DFT results

Task: estimate the DFT-r2SCAN result for CaHgPb (#186).
Answer: total magnetic moment per formula unit 0.00 μB

Q: What does DFT-r2SCAN give for MnWIr6 (P-6m2) (remark: not the ground state)?
A: The total magnetic moment per formula unit is 2.80 μB.

Q: What does DFT-r2SCAN give for IrLa₄Sb₂Y (#62) (remark: the magnetic order is undecided)?
A: The total magnetic moment per formula unit is 0.20 μB.

Q: What does DFT-r2SCAN give for Ge3MoN4 (P-3m1)?
A: The total magnetic moment per formula unit is 0.00 μB.

Q: What does DFT-r2SCAN give for Ag₃F₇Ru (#8) (remark: other calculations of this phase find no net moment)?
A: The total magnetic moment per formula unit is 2.00 μB.

Q: What does DFT-r2SCAN give for Ge₅Ni₃O₁₄Rb₂ (#2) (remark: another spin order may be lower)?
A: The total magnetic moment per formula unit is 6.0 μB.

Q: What does r2SCANh give for α-Bi₂O₃?
A: The total magnetic moment per formula unit is 0.00 μB.

Q: What does r2SCAN+rVV10 give for AuFrPaTe₃ (#63)?
A: The total magnetic moment per formula unit is 0.00 μB.

Task: estimate the HSEsol result for O₉Si₃Sr₂Yb (#15).
Answer: total magnetic moment per formula unit 0.00 μB

Q: What does DFT-HSE06 give for Ni7Mn8O24 (P3)?
A: The total magnetic moment per formula unit is 6.00 μB.

Task: estimate the DFT-HSE06 result for LaO₄V (#88).
Answer: total magnetic moment per formula unit 0.00 μB

Q: What does r2SCANh give for GaLiS₂ (#122)?
A: The total magnetic moment per formula unit is 0.00 μB.

Task: estimate the DFT-r2SCAN result for La2Zr3O9 (P-3c1).
Answer: total magnetic moment per formula unit 0.00 μB

Task: estimate the r2SCAN+U result for F₄Li₂Ni (#74).
Answer: total magnetic moment per formula unit 0.00 μB

Q: What does r2SCAN+rVV10 give for O₂Sb₅Tl₁₃ (#2)?
A: The total magnetic moment per formula unit is 0.00 μB.

Task: estimate the DFT-HSE06 result for HfNb₂O₈Ti (#35) (remark: another spin order may be lower).
Answer: total magnetic moment per formula unit 2.00 μB

Q: What does rVV10 give for Se₇TeVW₃ (#156) (remark: another spin order may be lower)?
A: The total magnetic moment per formula unit is 0.88 μB.

Task: estimate the optB86b-vdW result for Br₃Te₂Y₄ (#164).
Answer: total magnetic moment per formula unit 0.00 μB

Task: estimate the DFT-PBEsol result for Cd₂EuPSb (#156) (remark: another spin order may be lower).
Answer: total magnetic moment per formula unit 6.95 μB

Q: What does r2SCAN+rVV10 give for Heusler Ba₂HgSn?
A: The total magnetic moment per formula unit is 0.00 μB.

Q: What does DFT-r2SCAN give for Al₆CaPt (#123)?
A: The total magnetic moment per formula unit is 0.00 μB.

Task: estimate the DFT-r2SCAN result for Al₉AuHfPt₈Ta₈ (#157).
Answer: total magnetic moment per formula unit 0.00 μB

Task: estimate the DFT-r2SCAN result for F₄NaSc (#88).
Answer: total magnetic moment per formula unit 0.00 μB

Q: What does r2SCAN+rVV10 give for InGaSe2 (Pm)?
A: The total magnetic moment per formula unit is 0.00 μB.

Task: estimate the DFT-HSE06 result for CoFeMoPb (#216) (remark: another spin order may be lower).
Answer: total magnetic moment per formula unit 4.96 μB

Task: estimate the DFT-r2SCAN result for Ge₃NaP₃ (#26).
Answer: total magnetic moment per formula unit 0.00 μB

Task: estimate the r2SCAN+rVV10 result for Li₄MoO₅ (#2).
Answer: total magnetic moment per formula unit 0.00 μB

Q: What does DFT-r2SCAN give for Fe₄TiZn (#216) (remark: doubtful)?
A: The total magnetic moment per formula unit is 6.48 μB.

Q: What does DFT-r2SCAN give for Fe₅Mn₂Pd₃ (#10) (remark: another spin order may be lower)?
A: The total magnetic moment per formula unit is 22.36 μB.

Task: estimate the DFT-r2SCAN result for cubic La2O3 (Ia-3).
Answer: total magnetic moment per formula unit 0.00 μB

Q: What does DFT-r2SCAN give for Heusler InNi₂Ti?
A: The total magnetic moment per formula unit is 0.00 μB.

Task: estimate the r2SCAN+U result for Ag₂AlCoF₇ (#2).
Answer: total magnetic moment per formula unit 0.00 μB